Calculated properties

Compound; Symmetry; Case; Method; Remark; Result
Cs2In4O7; P-31m; -; r2SCAN; -; "per-atom electron population of the occupied Cs(5p) states 5.9; band center ε_5p − E_VBM of occupied Cs states -6.92 eV; per-atom electron population of the occupied In(5s) states 0.6; band center ε_5s − E_VBM of occupied In states -4.16 eV; per-atom electron population of the occupied In(5p) states 0.8; band center ε_5p − E_VBM of occupied In states -2.40 eV"
WN2; Fd-3m; (111) facet, outermost layer half a plane of N, subsurface W, from the bulk band edges; HSE06; -; conduction band minimum below the vacuum level 5.07 eV
HfZrO4; Pc; scandium substituting for hafnium adjacent to lanthanum substituting for hafnium, compositionally ordered alloy; PBE0; -; E_bind for La_Hf′ + Sc_Hf′ → (La_Hf-Sc_Hf)′′ (isolated defects minus complex) -0.09 eV
MgTiIr2; P4/mmm; -; r2SCAN; -; "titanium 3d density of states at the Fermi energy per eV per titanium atom 0.11; iridium 5d density of states at the Fermi energy per eV per iridium atom 0.22"
LaCuO2(01-12)/CaS(100) junction; -; -; r2SCAN+rVV10 with HSE06 band edges; -; "valence band offset of LaCuO2 with respect to CaS -0.450 eV; conduction band offset of LaCuO2 with respect to CaS -0.0287 eV"
Ba6Sb3P; P21/c; -; r2SCAN+rVV10; -; "convex hull distance ΔE_hull 57 meV/atom; E_coh 3.76 eV atom⁻¹; ρ 4.51 g/cm³; SOC-corrected formation energy -1.235 eV atom⁻¹"
LiBa2TcH6; P-3m1; -; r2SCAN; -; "electron effective mass for density of states calculations 2.6 mₑ; N_C (300 K) 1.1e+20 per cm³; E_CB2 − E_CB1 0.24 eV; hole eff. mass 8.1 mₑ; density of states effective mass of holes 23 mₑ; effective valence band density of states (300 K) 2.7e+21 per cm³"
InAsSe3; C2/m; selenium-on-indium antisite defect, under the most favorable growth conditions for the defect; r2SCAN+rVV10 with HSE06 band edges; -; "ΔE_f(q = +1) with the Fermi energy at the VBM 0.27 eV; ΔE_f(q = 0) with the Fermi energy at the VBM 0.34 eV; ΔE_f(q = -1) with the Fermi energy at the VBM 0.70 eV"
TlGaTe2; I4/mcm; (321) facet; r2SCAN+rVV10; -; surface energy per unit area 0.37 J/m^2
Y6Pd13Ga4; Im-3m; -; r2SCAN; -; "⟨V_Bader⟩(Y) 15.3 Å3; ⟨V_Bader⟩(Pd) 20.7 Å3; ⟨V_Bader⟩(Ga) 16.1 Å3"
Nb8Ga; Fmmm; -; r2SCAN; -; "free-carrier plasma frequency 3.72 eV; r.m.s. Fermi speed 3.29 ×10⁵ m/s; product of electrical resistivity ρ and carrier mean free path λ 12.5 ×10⁻¹⁶ Ω m²; minimum plasma frequency 3.24 eV; largest principal plasma frequency 3.95 eV; figure of merit ρλ along the optimal transport axis 11.3 ×10⁻¹⁶ Ω m²"
CrFe; P4/nmm; -; r2SCAN; -; atomic volume 12.3 Å^3/atom
AlInSi2O7; C2; -; PBEsol; -; "transverse acoustic velocity v_T in polycrystalline form 3.973 km/s; θ_D from the mean sound velocity 601.5 K"
Cs2BeGeO4; Fddd; -; r2SCAN shifted to the HSE06 gap; -; "refractive index extrapolated to infinite wavelength 1.66; high-frequency relative permittivity 2.74; optical constant n at 589 nm 1.67; Δn(λ → ∞) 0.042; optical birefringence at 589 nm 0.043; Abbe's number 53"
Ba2LaBiO6; C2/m; -; r2SCAN; -; "pressure shift rate of the highest-frequency vibrational mode 7.7 cm-1/GPa; −d ln ω_max/d ln V 1.37; smallest Gruneisen parameter of phonon modes at 50 cm-1 and above 0.1; bulk modulus of elasticity 114 GPa"
Fe5Co4; I4/mmm; (110) facet, slab thickness = 17.8 Å; PBEsol; -; E_vac − E_F 4.98 eV
BaAu3Sn; I4mm; -; r2SCAN; -; (ρλ)_max (worst transport axis) 25.1 ×10⁻¹⁶ Ω m²
MgMnV(PO4)2F2; P-1; at 600 kelvin; r2SCAN+U; -; "lattice thermal conductivity 3.1 W/(m·K); isotope-pure lattice thermal conductivity (LTC) 3.1 W/(m·K); lattice thermal conductivity at a grain size of 100 nm 2.8 W/(m·K); thermal diffusivity of the lattice 1.0 mm²/s; volumetric specific heat at constant volume 3.09 MJ/(m³ K); heat-capacity-weighted relative anharmonic linewidth (% of phonon frequency) 4.9"
CsNa2NbO4; I-42m; -; r2SCAN; -; "convex hull distance ΔE_hull 44 meV/atom; E_coh 4.95 eV atom⁻¹; ρ 3.89 g/cm³"
Ba8BiSb3At4; R-3m; -; r2SCAN+rVV10; -; "per-atom electron population of the occupied Ba(5p) states 6.0; band center ε_5p − E_VBM of occupied Ba states -13.33 eV; per-atom electron population of the occupied Bi(6s) states 1.8; band center ε_6s − E_VBM of occupied Bi states -8.90 eV; per-atom electron population of the occupied Bi(6p) states 5.0; band center ε_6p − E_VBM of occupied Bi states -0.36 eV"
InSnMoO6; P42nm; -; r2SCAN+U; -; "largest sphere-integrated spin magnetisation 0.56 μ_B; average spin splitting in the highest 1 eV of occupied states 0.054 eV; avg. spin splitting (CBM to CBM + 1 eV) 0.098 eV; relative energy of the lowest-lying non-altermagnetic spin structure (lowest altermagnet taken as zero) 4.6 meV per magnetic atom"
MgBe2SeS2; Cc; ε_[001] = +1.2%, uniaxial; PBEsol; -; "total energy per atom referenced to zero strain 0.751 meV/atom; longitudinal stress in uniaxial tension (+) or compression (−) 1.145 GPa"
Ta–O glass (28.6 at.% Ta and 71.4 at.% O); -; titanium interstitial, site average; r2SCAN; "the same calculation in HSE06 failed its lab check; a learned potential made the glass"; "(4+/3+) charge transition level above the VBM 2.46 eV; (3+/2+) charge transition level above the VBM 3.00 eV; (2+/+) charge transition level above the VBM 3.25 eV; (+/0) charge transition level above the VBM 3.66 eV; (3+/+) charge transition level above the VBM 3.13 eV"
Hf4ON; P21/c; -; r2SCAN; -; atomic volume 15.3 Å^3/atom
TiRuRhGa; F-43m; (111) facet, outermost layer Ga, subsurface Ru and, on the other side, outermost layer Rh, subsurface Ti; r2SCAN; -; "surface energy averaged over both terminations 3.02 J/m^2; mean direction-averaged surface stress (tensile positive) 2.0 N/m"
monoclinic ZrO2; P21/c; Cl on O's site; HSE06; -; "net spin moment at charge +1 0 μ_B; net spin moment at charge 0 1 μ_B; net spin moment at charge -1 0 μ_B"
Rb3Na3CdBr8; R-3m; -; r2SCAN+rVV10 shifted to the HSE06 gap; -; "n_⊥c (λ = 589 nm) 1.71; refractive index n in the crystallographic c direction at λ = 589 nm 1.72"
MgAs4; P21/c; -; r2SCAN; -; second-order elastic constant C46 -1.4 GPa
Co4(C2O4)(PO4)2·2H2O; P21/c; -; r2SCAN+U+rVV10 shifted to the HSE06 gap; -; "principal refractive index at 589 nm (6° from a) 1.70; refractive index along the b axis at 589 nm 1.72; refractive index at 589 nm for light polarized nearly perpendicular to the ab plane 1.79"
C3H9N9O2; P21; -; r2SCAN+rVV10; -; m_h* along a 6.6 mₑ
Nb4VSn2; R-3m; -; r2SCAN; -; "reflectivity at 450 nm 52 %; reflectivity at 550 nm 54 %; reflectivity at 633 nm 56 %; reflectivity at 650 nm 56 %"
CaZn2Si2; I4/mmm; using the CaAu2Si2 cell parameters; HSE06; -; density of states within about 0.2 eV of the Fermi energy 0.134 states/eV per atom